r2SCAN predicts that Al4Ga3La2Zn in P-4m2 has a calculated band gap of 0.00 eV. HSE06 predicts that Ag2BaSe2SiTe2 in C2 has a calculated band gap of 0.92 eV. OFR2 predicts that Br2NbSe2 in C2/m (cell parameters taken from NbSe2I2) has a calculated band gap of 1.17 eV. r2SCAN+SOC predicts that HfMo2TiN2 in Pm (on the lattice of HfZr2TiN2) has a calculated band gap of 0.00 eV. r2SCAN+D4 predicts that C9H5N in P-1 (at p = 2 GPa) has a calculated band gap of 3.00 eV. HSE06 predicts that EuO7Si2Y in C2 has a calculated band gap of 3.45 eV. PBEsol gives LuBiO2 in R-3m (-0.75% uniaxial strain along [0001]) a calculated band gap of 0.00 eV. r2SCAN predicts that GeSi2N4 in Fd-3m (at 7.5 GPa) has a calculated band gap of 3.94 eV. HSE06 predicts that HoMn2O5 in Pbam (remark: 4f levels left out) has a calculated band gap of 3.07 eV. HSE06 predicts that ScY2LuO6 in P3m1 has a calculated band gap of 5.36 eV. PBEsol+DMFT gives CoNi5Pd2 in Cmmm a calculated band gap of 0.00 eV. r2SCAN gives ordered Mg0.25Cd0.75Te in I-42m a calculated band gap of 1.63 eV. HSE03 gives the (110) facet of Br5Na2Tl3 in C2/m (8.4-Å-thick slab) a calculated band gap of 3.73 eV. r2SCAN predicts that LaSi4Sr2 in Immm has a calculated band gap of 0.00 eV. HSE06 predicts that FO3SeTb in P21/m (remark: 4f levels left out) has a calculated band gap of 5.49 eV. HSE06 gives Na8HgTe4 in P4/mmm a calculated band gap of 1.71 eV.